First-principles data

| crystal | symmetry | case | functional | formation energy in the +1 charge state with the Fermi level at the valence band maximum [eV] | formation energy in the -1 charge state with the Fermi level at the valence band maximum [eV] |
|---|---|---|---|---|---|
| Ba2O8Si3 | P21 | point defect P_Si, site 2a at 0.15 0.02 0.39, in the growth that favours it most | r2SCAN with HSE06 band edges | -2.98 | 7.13 |